Computed values

Crystal  Space group  Theory  Total spin moment [μB per formula unit]
NaGe3P3  Pmc21  r2SCAN  0.00
Sn2(BF4)F3  #37  r²SCAN+rVV10  0.00
MoPt2-type VPt2  -  r2SCAN  0.00
Li2CaTiO4  #31  r2SCAN  0.00